First-principles data

When tetragonal CaRh2Zn4 (P4_2/mnm) is calculated with r²SCAN, the volume of the unit cell (Z = 2) is 230.3 Å³ and the volume per atom is 16.45 Å³.
When WRu2Si (P4/mmm) is calculated with r²SCAN, the volume of the unit cell (4 atoms) is 53.83 Å³ and the volume per atom is 13.46 Å³.
When monoclinic Ag6AlIn3 (Cm) is calculated with PET-OMAD-S (machine-learned potential), the volume of the unit cell is 368.1 Å³, the number of formula units Z is 2 and the volume per atom is 18.41 Å³.
We ran r²SCAN+rVV10 on monoclinic Ni3PdSe8 (C2/m) and found that its volume of the unit cell (24 atoms) is 477.8 Å³.
When Cr4In (P-1) is calculated with r²SCAN, the volume of the unit cell (Z = 1) is 65.19 Å³.
We ran PET-OMAD-S (machine-learned potential) on monoclinic AlZn (Cm) and found that its volume of the unit cell is 183.5 Å³, its number of atoms in the cell is 12 and its volume per atom is 15.29 Å³.
When monoclinic SrGeS2 (P2_1/c) is calculated with r²SCAN+rVV10, the volume of the unit cell (16 atoms) is 388.6 Å³ and the volume per atom is 24.29 Å³.
When rhombohedral CdNiSe2 (R3m) is calculated with PET-OMat-S (machine-learned potential), the volume of the unit cell (hexagonal axes) is 285.1 Å³, the number of formula units Z is 3 and the volume per atom is 23.76 Å³.
We ran r²SCAN on hexagonal MoCo9 (P-6m2) and found that its volume of the unit cell (Z = 1) is 112.7 Å³ and its volume per atom is 11.27 Å³.
When orthorhombic HfPd5Si (Cmmm) is calculated with r²SCAN, the volume of the unit cell (Z = 2) is 217.6 Å³ and the volume per atom is 15.54 Å³.
We ran MACE-MPA-0 (machine-learned potential) on trigonal TaNbN (P31m) and found that its volume of the unit cell is 123.1 Å³ and its number of formula units Z is 3.
We ran r²SCAN+rVV10 on cubic Rb2TeI6 and found that its volume of the unit cell is 1550 Å³ and its number of formula units Z is 4.
We ran PET-OMat-S (machine-learned potential) on orthorhombic GaIn4As3N2 (Imm2) and found that its volume of the unit cell (Z = 2) is 441.6 Å³ and its volume per atom is 22.08 Å³.
When TaMo2 (P4/mmm) is calculated with r²SCAN, the volume of the unit cell is 97.79 Å³, the number of formula units Z is 2 and the volume per atom is 16.30 Å³.
When Li3Rh (P6/mmm) is calculated with r²SCAN+D4, the volume of the unit cell is 55.32 Å³, the number of atoms in the cell is 4 and the volume per atom is 13.83 Å³.
We ran optPBE-vdW on cubic CdO (Fm-3m) and found that its volume of the unit cell (8 atoms) is 109.9 Å³ and its volume per atom is 13.74 Å³.